formula	space group	case	theory	result
F-43m InP(110) on Fm-3m Rb2TeCl6(110)	-	-	r2SCAN+rVV10	interface separation energy 0.58 J/m2; smallest cross-interface atomic separation 2.46 Å; interfacial dipole 0.52 eV
Ba2AuF6	Cmce, No. 64	-	r2SCAN meta-GGA	Ba 5p orbital occupancy per atom 5.9; VBM-referenced center of mass of the occupied Ba 5p partial DOS -11.18 eV; Au 5d orbital occupancy per atom 9.2; VBM-referenced center of mass of the occupied Au 5d partial DOS -3.08 eV; F 2p orbital occupancy per atom 5.7; VBM-referenced center of mass of the occupied F 2p partial DOS -3.89 eV
BaY2CoO5	Pnma, No. 62	-	HSE06 hybrid DFT	theoretical direct band gap 3.70 eV
Hf2Zn3Al	P6_3/mmc, No. 194	-	r2SCAN meta-GGA	magnetic moment per atom 0.3 μB/atom
CsCl-type RhAl	-	-	r2SCAN meta-GGA	mean linear CTE at room temperature 8.6 ppm/°C; average linear CTE (300–1000 K) 9.4 ppm/°C; fully quasi-harmonic thermal expansion coefficient at room temperature 9.0 ppm/°C; electronic part of the thermal expansion 0.1 ppm/°C; thermodynamic Gruneisen parameter (300 K) 1.93; thermal pressure coefficient at room temperature 5.4 MPa/K
rhombohedral CaCN2(11-20) grown on cubic InP(110)	-	-	r2SCAN+rVV10 with HSE06 band edges	Ev(film) - Ev(substrate) -1.15 eV; Ec(film) - Ec(substrate) 2.32 eV
Ag2ClF	Cmce	-	r2SCAN meta-GGA	distance to the convex hull 38 meV atom⁻¹; atomization energy per atom 2.84 eV atom⁻¹; D_calc 5.64 g/cc
ZrNbAs	I4/mmm, No. 139	+1.6% (001) biaxial strain	r2SCAN meta-GGA	lowest zone-center optical phonon frequency (negative if imaginary) 106.6 cm⁻¹
cubic CdTe	-	conduction electrons	HSE06 + SOC	peak thermoelectric power factor per relaxation time at room temperature 1.2 ×10¹⁰ W/(m K² s); peak thermoelectric power factor per relaxation time at 600 K 3.3 ×10¹⁰ W/(m K² s); peak thermoelectric power factor per relaxation time at 900 K 6.0 ×10¹⁰ W/(m K² s)
GaZr2Te4	C2/m, No. 12	-	r2SCAN+rVV10	elastic stiffness constant C11 35.4 GPa; elastic stiffness constant C12 16.2 GPa; elastic stiffness constant C13 15.8 GPa; elastic stiffness constant C22 73.8 GPa; elastic stiffness constant C23 18.7 GPa; elastic stiffness constant C33 65.4 GPa
ZrFeCoP2	I-4m2, No. 119	-	r2SCAN meta-GGA	average Bader volume per Zr atom 13.2 Å³; average Bader volume per Fe atom 10.5 Å³; average Bader volume per Co atom 10.7 Å³; average Bader volume per P atom 14.8 Å³
CoIrZn	I4mm, No. 107	-	r2SCAN meta-GGA	Co 3d orbital occupancy per atom 7.8; normalized first moment of the occupied Co 3d projected density of states about EF -2.72 eV; Ir 5d orbital occupancy per atom 8.2; normalized first moment of the occupied Ir 5d projected density of states about EF -3.21 eV; Zn 3d orbital occupancy per atom 10; normalized first moment of the occupied Zn 3d projected density of states about EF -7.46 eV
Mg4Zn5	I4/mmm	-	r2SCAN meta-GGA	PDOS(EF) of zinc 3d orbitals per eV per atom of Zn 0.005
NaAlMo2O8	C2/c, No. 15	-	r2SCAN meta-GGA	clamped-ion dielectric permittivity ε(∞) 3.14; ionic dielectric constant 4.50; optical index n 1.77; birefringence Δn 0.031; sub-gap reflectivity R 0.077; electronic polarizability volume 16.7 Å³ per formula unit
LuNi4Sn	F-43m, No. 216	-	r2SCAN meta-GGA	Lu 5d orbital occupancy per atom 2.6; normalized first moment of the occupied Lu 5d projected density of states about EF -3.24 eV; Lu 4f orbital occupancy per atom 14; normalized first moment of the occupied Lu 4f projected density of states about EF -4.50 eV; Ni 3d orbital occupancy per atom 8.9; normalized first moment of the occupied Ni 3d projected density of states about EF -1.91 eV
SrCdGe	Pnma	-	HSE06 + SOC	Seebeck tensor component Scc at room temperature without doping -37 uV/K; Seebeck tensor component Scc at 600 K without doping -51 uV/K; Seebeck tensor component Scc at 900 K without doping -55 uV/K